{"compound": "ZrAuGe2", "space_group": "P4/nmm", "method": "PET-OMAD-S (machine-learned potential)", "cell volume V (Z = 2) [Å³]": 140.9}
{"compound": "Li5CuO4", "space_group": "C2/m", "method": "PBEsol", "cell volume V (Z = 2) [Å³]": 187.3, "volume per atom [Å³]": 9.363}
{"compound": "In2Ga2Bi3F3", "space_group": "R3", "method": "LDA", "cell volume V (hexagonal axes) [Å³]": 673.9, "number of formula units Z": 3}
{"compound": "CdBe4Te5", "space_group": "I-4m2", "method": "r²SCAN+rVV10", "cell volume V [Å³]": 491.4, "number of atoms in the cell": 20, "volume per atom [Å³]": 24.57}
{"compound": "Mg2Au2Ag3", "space_group": "C2/m", "method": "MACE-MPA-0 (machine-learned potential)", "cell volume V (14 atoms) [Å³]": 252.7}
{"compound": "ZrSn2S6", "space_group": "C2/m", "method": "rev-vdW-DF2", "cell volume V (Z = 2) [Å³]": 414.9}
{"compound": "Sr2LiAuIn4", "space_group": "Amm2", "method": "HSE06", "cell volume V (Z = 2) [Å³]": 419.7}
{"compound": "Mo5Pt", "space_group": "Cmmm", "method": "PBEsol", "cell volume V [Å³]": 183.5, "number of formula units Z": 2}
{"compound": "Cu6TaVTe8", "space_group": "P-4m2", "method": "r2SCAN", "cell volume V [Å³]": 417.7, "number of atoms in the cell": 16}
{"compound": "GaInAsSb", "space_group": "P3m1", "method": "PBE", "cell volume V [Å³]": 358.4, "number of atoms in the cell": 12, "volume per atom [Å³]": 29.87}
{"compound": "HgZnGe2Bi4", "space_group": "I-4", "method": "PBEsol", "cell volume V [Å³]": 524.6, "number of formula units Z": 2}
{"compound": "PbSi5", "space_group": "P3m1", "method": "LDA", "cell volume V (6 atoms) [Å³]": 131.7}
{"compound": "Sr11Sb10", "space_group": "Immm", "method": "r2SCAN", "cell volume V (84 atoms) [Å³]": 2907}
{"compound": "MgZrCSe", "space_group": "P3m1", "method": "r²SCAN+SOC", "cell volume V (4 atoms) [Å³]": 88.35, "volume per atom [Å³]": 22.09}
{"compound": "KNa2BO3", "space_group": "Pmmn", "method": "r2SCAN", "cell volume V [Å³]": 185.4, "number of formula units Z": 2, "volume per atom [Å³]": 13.24}
{"compound": "K2CaPbO4", "space_group": "P2/m", "method": "HISS+SOC", "cell volume V (Z = 1) [Å³]": 123.2}
{"compound": "CoIn2SiO6", "space_group": "R3", "method": "CHGNet 0.3.0 (machine-learned potential)", "cell volume V (hexagonal axes) [Å³]": 329.4, "number of atoms in the cell": 30, "volume per atom [Å³]": 10.98}
{"compound": "ScNi5", "space_group": "F-43m", "method": "r2SCAN", "cell volume V [Å³]": 292.3, "number of formula units Z": 4}
{"compound": "Sc2TaNbO8", "space_group": "Immm", "method": "SevenNet-0 (machine-learned potential)", "cell volume V (24 atoms) [Å³]": 294.9, "volume per atom [Å³]": 12.29}
{"compound": "Sb2SiTe4", "space_group": "R-3m", "method": "r2SCAN", "cell volume V (hexagonal axes) [Å³]": 658.1, "number of formula units Z": 3}
{"compound": "Ni6In2N", "space_group": "Fm-3m", "method": "SevenNet-0 (machine-learned potential)", "cell volume V [Å³]": 438.7, "number of formula units Z": 4, "volume per atom [Å³]": 12.19}
{"compound": "silver(I) selenide", "space_group": "P4212", "method": "r2SCAN", "cell volume V (Z = 2) [Å³]": 140.5}
{"compound": "CoGeS3", "space_group": "P42/mcm", "method": "r2SCAN", "cell volume V (20 atoms) [Å³]": 431.6}
{"compound": "TiVAl4B12", "space_group": "P6/mmm", "method": "r2SCAN", "cell volume V [Å³]": 299.9, "number of formula units Z": 2}